First-principles data

ZnMnP2O7 [P21/c], at 300 K | r2SCAN+U | lattice thermal conductivity (κl) along [100]: 3.3 W/m·K | lattice thermal conductivity along [010]: 2.9 W/m·K | lattice part of the thermal conductivity along c: 3.2 W/m·K
I1 In1 Pb1 Se1 [No. 160] | r2SCAN+rVV10 | heat of formation: -0.54 eV atom⁻¹
indium mononitride, shear strain of +2.25% between the [1-100] and [11-20] directions | PET-OMat-S (machine-learned potential) | energy relative to the unstrained structure: 1.440 meV atom⁻¹ | shear stress τ: 1.269 GPa
intermetallic HfPtCuGa [No. 216] | DFT (r2SCAN) | 5d orbital population per Hf atom (occupied states): 3.2 | occupied Hf 5d band center relative to the Fermi level: -3.17 eV | 5d orbital population per Pt atom (occupied states): 8.9 | occupied Pt 5d band center relative to the Fermi level: -4.20 eV | 3d orbital population per Cu atom (occupied states): 9.7 | occupied Cu 3d band center relative to the Fermi level: -3.36 eV
La2CeCuS5 [Cmc21] | DFT (r2SCAN) | magnetic polarization J: 0.053 T | degree of spin polarisation at the Fermi energy: 85 %
Ba/InAlAs2 (001) interface | r2SCAN with HSE06 band edges (remark: this method failed a lab check: a barrier's change between two contacts on one III–V crystal; this method failed a lab check: a barrier's change between two nitrides or other such compounds on Si or Ge) | electron injection barrier: 0.460 eV | hole injection barrier: 0.900 eV
Ta4WTe10 (tantalum tungsten telluride) [No. 8], Bi(Te) (site 5 of 10), 1 out of 30 | SG4 (remark: doubtful: it includes the strain energy of another functional's geometry) | substitutional energy: 1.34 eV
intermetallic YCoZn [No. 12] | r2SCAN + SOC | Co orbital moment for magnetization along the b axis: 0.068 μB
BaSrZn2O2Se2 [P3m1], at 300 K | DFT (r2SCAN) | third-order anharmonic force in classically sampled thermal configurations as a percent of the harmonic force: 22 | % of heat-carrying phonon scattering from 4ph processes: 9 | tunnelling contribution as a percentage of thermal conductivity: 2
La1 Li1 O1 Se1 [No. 129] | DFT (r2SCAN) | electron mass m* in the basal (ab) plane: 0.43 mₑ | me* along c: 2.1 mₑ
intermetallic Ca2Zn3Al [No. 194] | DFT (r2SCAN) | lattice constant a: 5.617 angstrom | unit cell dimension c: 8.724 angstrom | density ρ: 4.226 g/cm³ | mean NN distance: 2.860 angstrom | minimum interatomic distance: 2.729 angstrom
erbium orthochromite [No. 62] | r2SCAN+U | average Bader charge of Er: 2.20 e | average Bader charge of Cr: 1.85 e | average Bader charge of O: -1.35 e
Ba1 Cu1 Se2 Te1 Y1 [No. 63] | HSE06 + SOC | intrinsic thermopower at 900 K with a scattering rate proportional to the density of states: -106 μV K⁻¹
ordered VS0.5Se0.5Te [No. 156] | rVV10 | electronic density of states near the Fermi level (within about 0.2 eV): 0.817 states/eV per atom | spin polarization P close to the Fermi level: 60.67 % | shear modulus (VRH average): 15.29 GPa | Young's modulus E in the Hill approximation: 39.79 GPa | C11: 67.52 GPa | C12: 30.40 GPa
Na2InUBr8 [P2/m] | r2SCAN+U | minimum In–Br interatomic distance: 2.63 angstrom | minimum U–Br interatomic distance: 2.86 angstrom | minimum Na–Br interatomic distance: 2.89 angstrom
Au1 O6 Sb3 [No. 10], under an applied pressure of 15 GPa | DFT-PBEsol | computed Eg: 0.47 eV